HfSn2SiO8 (Cmm2) by DFT-PBEsol → orientationally averaged refractive index in the long-wavelength limit 2.104
Al5InP6 (C222) by DFT-PBEsol → orientationally averaged refractive index in the long-wavelength limit 2.953
F2K (R-3m) by DFT-PBEsol (remark: doubtful) → orientationally averaged refractive index in the long-wavelength limit 1.600